First-principles data

HISS run on cubic Ir₇Co (#225) finished: magnetic moment = 2.71 μB/formula unit
r2SCAN run on 1T-Ta₂CS₂ (#164) finished: total magnetic moment per formula unit = 0.00 μB
HSE06 run on rhombohedral Cr₂Se₃ (#148) finished: total magnetic moment = 0.00 μB per formula unit
r2SCAN+rVV10 run on cubic Bi₄Au₃Ce₃ (#220) finished: total spin moment = 0.00 μB per formula unit
r2SCAN+rVV10 run on trigonal PuInCaBr₆ (#163) finished: net magnetisation = 5.00 μB per formula unit
r2SCAN run on MgHfCuIn (P4mm) finished: magnetic moment = 0.3 μB/formula unit
RPBE run on tetragonal SnZnCo₂ (#123) finished: total magnetic moment = 0.49 μB/formula unit
PBE run on L12 Fe₃Al finished: net magnetic moment = 6.91 μB per formula unit
r2SCAN+rVV10 run on orthorhombic ZnSrSiSe₄ (#23) finished: total magnetic moment per formula unit = 0.00 Bohr magnetons
r2SCAN run on trigonal Ru₂RbO₆ (#162) (remark: the magnetic order is undecided) finished: magnetic moment = 0.00 μB/formula unit
r2SCAN+rVV10 run on monoclinic NpSr₂Na₃S₆ (#12) finished: net moment = 0.00 μB/formula unit
HISS run on cubic Cu₃CoMo₄Nb₄Ti₄ (#215) (remark: another spin order may be lower) finished: magnetic moment per formula unit = 2.08 μB
PBEsol run on trigonal CoMgO₂ (#156) (remark: other calculations of this phase find no net moment) finished: total magnetic moment = 2.96 μB per formula unit
r2SCAN run on orthorhombic IrOsRe₆ (#25) finished: net magnetisation = 0.00 μB per formula unit
PBEsol run on orthorhombic VLaBa₂O₆ (#36) finished: total magnetic moment = 0.00 μB per formula unit
r2SCAN+U run on NaMg5Ni2O8 (Immm) (remark: the magnetic order is undecided) finished: magnetic moment per formula unit = 3.00 μB
r2SCAN+rVV10 run on tetragonal SnCuCsS₃ (#115) finished: total spin moment = 0.00 μB per formula unit
PBEsol run on orthorhombic FeNaF₃ (#63) (remark: other calculations of this phase find no net moment) finished: net magnetic moment = 4.0 μB/formula unit
r2SCAN+U+rVV10 run on Cs3Hg2MnCl9 (R-3m) finished: total magnetic moment per formula unit = 0.00 Bohr magnetons
PBE run on orthorhombic SnMnCu₂Se₄ (#38) (remark: another spin order may be lower) finished: total magnetic moment per formula unit = 4.44 μB
PBEsol run on orthorhombic BaNaB₃O₆ (#20) finished: magnetic moment = 0.00 μB/formula unit
PBE run on MgBe4CN2 (R-3m) finished: total spin moment per formula unit = 0.00 μB
r2SCAN run on rhombohedral Mg₂Ba₂As₂Se (#166) finished: net magnetic moment = 0.00 μB per formula unit
r2SCAN+U run on triclinic ZrCrO₄ (#1) finished: total magnetic moment = 2.00 μB per formula unit
r2SCAN+rVV10 run on triclinic Be₂LiCsI₃Cl₃ (#1) finished: total spin moment = 0.00 μB/formula unit
r2SCAN run on tetragonal GaScCu₂S₄ (#82) finished: total spin moment = 0.00 μB/formula unit
r2SCAN run on Ti15CrAl16 (P4/mmm) finished: total spin moment per formula unit = 0.6 μB
r2SCAN+rVV10 run on monoclinic NaK₂BP₂ (#12) finished: total spin moment per formula unit = 0.00 μB
r2SCAN+U run on HfV2O5 (Cc) finished: net moment per formula unit = 0.00 μB
PBEsol run on AcAl2Si2 (P-3m1) finished: magnetic moment = 0.00 μB per formula unit
r2SCAN+rVV10 run on trigonal Zr₂SiSe₆ (#164) finished: magnetic moment = 0.00 μB per formula unit
r2SCAN run on hexagonal AuPtHo (#189) (remark: 4f moments left out) finished: total magnetic moment per formula unit = 0.00 μB